DFT results

Formula & Symmetry & Method & Result \\
\hline
Cr9FeB6 & I4/m & r²SCAN & shear modulus of elasticity 199 GPa; E 467 GPa; ν 0.17; mass per unit volume 6.71 g/cm^3; bulk modulus B 239 GPa; A$_{U}$ 0.09 \\
Ti-Ru-Ir compound Ti$_{3}$RuIr$_{2}$ & #123 & r²SCAN & shear modulus of elasticity 93.9 GPa; E 248 GPa; ν 0.32; mass per unit volume 11.8 g/cm^3; bulk modulus B 233 GPa; A$_{U}$ 0.25 \\
potassium niobium sulfide KNbS$_{2}$ & #194 & r²SCAN & shear modulus of elasticity 49.5 GPa; E 122 GPa; ν 0.24; mass per unit volume 4.04 g/cm^3; bulk modulus B 77.5 GPa; A$_{U}$ 0.11 \\
Hf$_{24}$Ge$_{15}$Bi & #44 & r²SCAN & shear modulus of elasticity 91 GPa; E 225 GPa \\
lanthanum gallium chloride La$_{10}$Ga$_{5}$Cl$_{4}$ & #140 & r2SCAN+rVV10 & shear modulus of elasticity 21.2 GPa; E 55.5 GPa; ν 0.31; mass per unit volume 6.06 g/cm^3; bulk modulus B 48.1 GPa; A$_{U}$ 0.72 \\
lithium copper silver antimonide Li$_{4}$CuAgSb$_{2}$ & #122 & r2SCAN+rVV10 & shear modulus of elasticity 33 GPa; E 83 GPa \\
La-Ni-Ga compound La$_{2}$NiGa$_{6}$ & #225 & r²SCAN & shear modulus of elasticity 42.2 GPa; E 108 GPa; ν 0.28; mass per unit volume 7.09 g/cm^3; bulk modulus B 81.7 GPa; A$_{U}$ 0.26 \\
Co-V-Al compound Co$_{2}$VAl & #225 & r²SCAN & shear modulus of elasticity 122 GPa; E 306 GPa \\